Computed values

formula  space group  theory  Bader volume averaged over Co sites [Å^3]  Bader volume averaged over C sites [Å^3]  Bader volume averaged over O sites [Å^3]
CoC34O4  R-3m  r2SCAN+rVV10  10.8  10.0  19.7